First-principles data

We ran r2SCAN+rVV10 with HSE06 band edges on a trigonal La2O2S (01-11)/cubic InSb (110) heterostructure and found that its valence offset (film less substrate) is -1.86 eV and its conduction offset (film less substrate) is 2.13 eV.
When C12H9Br2IN2Zn (P-1) is calculated with r2SCAN+rVV10, the electrons per atom (filled shells, C 2p) is 2.8, the band centre from the valence band top (filled shells, C 2p) is -5.13 eV, the electrons per atom (filled shells, I 5p) is 4.9, the band centre from the valence band top (filled shells, I 5p) is -1.49 eV, the electrons per atom (filled shells, Br 4p) is 5.6 and the band centre from the valence band top (filled shells, Br 4p) is -1.16 eV.
When Ba3SnI2 (C2/m) is calculated with r2SCAN+rVV10, the electrons per atom (filled shells, I 5p) is 5.7 and the band centre from the valence band top (filled shells, I 5p) is -4.73 eV.
We ran HSE06 on Ir on Zr's site in amorphous ZrO2 (mean over sites) (remark: this method failed its lab check; a learned potential made the glass) and found that its transition level above valence band (+1/0) is 1.86 eV, its transition level below conduction band (+1/0) is 3.34 eV, its transition level above valence band (0/-1) is 2.42 eV, its transition level below conduction band (0/-1) is 2.79 eV, its transition level above valence band (-1/-2) is 3.58 eV and its transition level below conduction band (-1/-2) is 1.63 eV.